tetragonal TaNi in P4/nmm, #129 by MACE-MPA-0 (machine-learned potential) → cell volume V 58.10 Å³, number of formula units Z 2, volume per atom 14.53 Å³
Mn3SnN in R-3m by MACE-MPA-0 (machine-learned potential) (remark: doubtful) → cell volume V (hexagonal axes, 15 atoms) 187.1 Å³
monoclinic Y6C2OS3 in C2/m, #12 by r2SCAN → unit cell volume (Z = 2) 441.4 Å³
Ti2Se2STe in P3m1 by PBE+D3(BJ) → cell volume V 128.4 Å³, number of atoms in the cell 6, volume per atom 21.40 Å³
ScMo5 in Cmmm by PBEsol → volume of the unit cell 189.7 Å³, number of atoms in the cell 12
orthorhombic Zn8S3O2SeTe2 in Pmm2, #25 by PBEsol → volume of the conventional unit cell 311.3 Å³, number of formula units Z 1
tetragonal MgHg2MnTe4 in P-4m2, #115 by HSE06 (remark: not the ground state) → unit cell volume (Z = 1) 273.9 Å³
cubic CaCd3F8 in Pm-3m, #221 by r2SCAN → volume of the conventional unit cell 158.9 Å³, number of atoms in the cell 12
rhombohedral Sn3Si3N8 in R3, #146 by PET-OMAD-S (machine-learned potential) → volume of the conventional unit cell (hexagonal axes) 510.8 Å³, number of formula units Z 3
tetragonal K3Cr(O2)4 in I-42m, #121 by r2SCAN → unit cell volume 338.6 Å³, number of atoms in the cell 24
orthorhombic TiMoB2 in Amm2, #38 by r2SCAN → unit cell volume (8 atoms) 82.00 Å³
orthorhombic KMnFeSe3 in C222_1, #20 by r2SCAN → volume of the conventional unit cell 650.9 Å³, number of atoms in the cell 24, volume per atom 27.12 Å³